the study of a molecule's splitting in DFT (r2SCAN, on a path from the gas that only a learned potential relaxed) gives tetragonal VCo$_{2}$Ni(1 1 1) (space group #123) (remark: on (111)) a H$_{2}$S dissociation barrier starting from the gas-phase molecule at the r2SCAN level of 0.00 eV.